DFT results

cubic Mn₂₃C₆ (space group Fm3̄m) was studied in r²SCAN, where its magnetization M equals 0.29 μ_B/atom.
Within r2SCAN-L, CrAu6In (space group P4/mmm) (spins alternating (100) planes) is found to have a magnetization M of 0.00 μ_B/atom.
orthorhombic manganese orthosilicate (Mn₂SiO₄) (space group Pnma) was studied in PBE+D3 (remark: D3 may have made this false; in its own antiferromagnetic order), where its magnetization M equals 0.00 μ_B/atom.
Within r²SCAN, tetragonal CeRh₂Si₂ (space group I4/mmm) is found to have a magnetization M of 0.00 μ_B/atom.
Within r2SCAN+rVV10, CrHf3S8 (space group R-3m) is found to have a magnetization M of 0.00 μ_B/atom.
Within r²SCAN, Zr3WN6 (space group Iba2) is found to have a magnetization M of 0.00 μ_B/atom.
Yb2O2S (space group P-3m1) was studied in r²SCAN, where its magnetization M equals 0.00 μ_B/atom.
tetragonal Sc₂MoCr (space group P4mm) was studied in r²SCAN, where its magnetization M equals 0.00 μ_B/atom.
trigonal CsK₂PrSb₂O₆ (space group P3̄) was studied in r2SCAN+rVV10 (remark: 4f moments left out), where its magnetization M equals 0.00 μ_B/atom.
tetragonal Hf₅Fe₄Ag (space group P4/mmm) was studied in r²SCAN, where its magnetization M equals 0.00 μ_B/atom.
Within GGA-PBEsol, CsCl-type cobalt monosilicide (under +6.75% shear between [001] and [110]) is found to have a magnetization M of 0.24 μ_B/atom.
Within r²SCAN, orthorhombic CrRh₆Zn₅ (space group Cmmm) is found to have a magnetization M of 0.20 μ_B/atom.
Within r²SCAN, tetragonal FeCoRh₂ (space group P4/mmm) is found to have a magnetization M of 1.91 μ_B/atom.
Within HSE, Sr3InP3 (space group Pnma) is found to have a magnetization M of 0.00 μ_B/atom.
rhombohedral Sc₃Rh₄Hg (space group R3̄m) was studied in r²SCAN, where its magnetization M equals 0.00 μ_B/atom.
Within r²SCAN, NaCa2PuF8 (space group I4/mmm) is found to have a magnetization M of 0.42 μ_B/atom.
BaRuAsO6 (space group P312) was studied in r²SCAN (remark: not the ground state), where its magnetization M equals 0.33 μ_B/atom.
orthorhombic Zr₂Ti₂Fe₂As₃ (space group Imm2) was studied in r²SCAN, where its magnetization M equals 0.48 μ_B/atom.
Within r²SCAN, tetragonal TiTaFe₂ (space group P4/mmm) is found to have a magnetization M of 0.26 μ_B/atom.
Within r2SCAN+rVV10, monoclinic UH₂Br₂ (space group C2/m) is found to have a magnetization M of 0.40 μ_B/atom.
tetragonal Mg₁₄CrVO₁₆ (space group P4/mmm) was studied in r2SCAN+U, where its magnetization M equals 0.00 μ_B/atom.
Within r²SCAN, orthorhombic Co₆NiPt₅ (space group Immm) is found to have a magnetization M of 1.24 μ_B/atom.
Within HSE, monoclinic ZnAl₃GeN₅ (space group P2₁) is found to have a magnetization M of 0.00 μ_B/atom.
cubic NbRuCoIr (space group F4̄3m) was studied in r²SCAN, where its magnetization M equals 0.75 μ_B/atom.
triclinic GdIn₁₁Ge₆Te₃₆ (space group P1) was studied in r2SCAN+rVV10 (remark: the magnetic order is undecided), where its magnetization M equals 0.13 μ_B/atom.
tetragonal VCo₃Ni₁₂ (space group P4/mmm) was studied in r²SCAN, where its magnetization M equals 0.00 μ_B/atom.
Within r²SCAN, monoclinic Sr₄SnO₅ (space group P2₁/m) is found to have a magnetization M of 0.00 μ_B/atom.
Within HSE, trigonal RaSi₄O₉ (space group P321) is found to have a magnetization M of 0.00 μ_B/atom.
Within r²SCAN, orthorhombic La₂MgCo₂ (space group Immm) is found to have a magnetization M of 0.00 μ_B/atom.
Within r²SCAN, monoclinic Cu₃RuF₈ (space group C2) is found to have a magnetization M of 0.25 μ_B/atom.
Within r²SCAN, orthorhombic CuPuZrS₄ (space group Imma) is found to have a magnetization M of 0.71 μ_B/atom.
triclinic PdTcO₅ (space group P1) was studied in r2SCAN+rVV10, where its magnetization M equals 0.00 μ_B/atom.